Calculated properties

Within HSE06+D3, SrSbS2F (space group P4/nmm) is found to have a net magnetic moment of 0.00 μB per formula unit.
YAgBi2S5 (space group C2/m) was studied in hybrid DFT (HSE06), where its net magnetic moment equals 0.00 μB per formula unit.
FeSr2O4 (space group I4/mmm, tetragonal) was studied in DFT (r2SCAN) (remark: the magnetic order is undecided), where its net magnetic moment equals 3.83 μB per formula unit.
AuBeKS2 (space group Cmme, orthorhombic) was studied in HSEsol, where its net magnetic moment equals 0.00 μB per formula unit.
Sm4Fe3GeO12 (space group P1) was studied in hybrid DFT (HSE06) (remark: 4f moments left out), where its net magnetic moment equals 0.00 μB per formula unit.
Within DFT (r2SCAN), AgCuZnF6 (space group R-3) is found to have a net magnetic moment of 0.00 μB per formula unit.
Within PBE+U, NaMnSbO4 (space group P4322) is found to have a net magnetic moment of 0.00 μB per formula unit.
Within DFT (r2SCAN), Ho3Cu3AlSi2 (space group P-62m) (remark: 4f moments left out) is found to have a net magnetic moment of 0.00 μB per formula unit.
Within r2SCAN+U+rVV10, CrInF3 (space group P-1, triclinic) is found to have a net magnetic moment of 0.00 μB per formula unit.
Within r2SCAN+D3, Pd2HfGa (space group Fm-3m) is found to have a net magnetic moment of 0.00 μB per formula unit.
Within DFT (r2SCAN), Ir2SrSi2 (space group I4/mmm, tetragonal) is found to have a net magnetic moment of 0.00 μB per formula unit.
Rh2S3 (space group R-3c) was studied in DFT (r2SCAN), where its net magnetic moment equals 0.00 μB per formula unit.
Within PBEsol+SOC, D022-GaMn3 is found to have a net magnetic moment of 1.81 μB per formula unit.
Al2Cu8PtCo3 (space group Pm, monoclinic) was studied in hybrid DFT (HSE06) (remark: doubtful: the cell isn't fully relaxed; another spin order may be lower), where its net magnetic moment equals 6.23 μB per formula unit.
Within DFT (r2SCAN), full-Heusler VRu2Si (remark: the magnetic order is undecided) is found to have a net magnetic moment of 0.00 μB per formula unit.
CoTi2Si2 (space group C2/m, monoclinic) was studied in DFT (r2SCAN), where its net magnetic moment equals 0.00 μB per formula unit.
Within DFT (r2SCAN), AlInSe2S (space group Cc, monoclinic) is found to have a net magnetic moment of 0.00 μB per formula unit.
Within optB86b-vdW, ferric iodide (FeI3) (space group C2/m, monoclinic) (remark: other calculations of this phase find no net moment) is found to have a net magnetic moment of 4.56 μB per formula unit.
C49 titanium disilicide was studied in DFT (r2SCAN), where its net magnetic moment equals 0.00 μB per formula unit.
Within DFT (r2SCAN), Ni3Co (space group I4/mmm, tetragonal) is found to have a net magnetic moment of 4.12 μB per formula unit.
Within DFT (r2SCAN), SnRb2O2F2 (space group I4/mmm, tetragonal) is found to have a net magnetic moment of 0.00 μB per formula unit.
InAu4Sb3 (space group Cmmm, orthorhombic) was studied in r2SCAN+rVV10, where its net magnetic moment equals 0.00 μB per formula unit.
BeOs3Y2 (space group R-3m, rhombohedral) was studied in DFT (PBEsol), where its net magnetic moment equals 0.00 μB per formula unit.
Ir15Mo3Li2 (space group P2/m, monoclinic) was studied in DFT (r2SCAN), where its net magnetic moment equals 0.00 μB per formula unit.
Within r2SCAN+rVV10, CoMn8 (space group I4/mmm, tetragonal) is found to have a net magnetic moment of 0.00 μB per formula unit.
Within DFT (r2SCAN), Ta2NbB2 (space group Cmmm) is found to have a net magnetic moment of 0.00 μB per formula unit.
Within hybrid DFT (HSE06), BaAg2SiSe4 (space group I222, orthorhombic) is found to have a net magnetic moment of 0.00 μB per formula unit.
Ag2Au6Mn (space group C2/m, monoclinic) was studied in DFT (r2SCAN), where its net magnetic moment equals 4.55 μB per formula unit.
ZrThO4 (space group P21/c, monoclinic) was studied in DFT (r2SCAN), where its net magnetic moment equals 0.00 μB per formula unit.
Cu2Sc (space group I4/mmm, tetragonal) was studied in DFT (r2SCAN), where its net magnetic moment equals 0.00 μB per formula unit.
Within r2SCAN+U, PtVO4 (space group P21/m) (remark: the magnetic order is undecided) is found to have a net magnetic moment of 0.00 μB per formula unit.
Within DFT (PBE), CdAu2Ti (space group Fm-3m, cubic) is found to have a net magnetic moment of 0.00 μB per formula unit.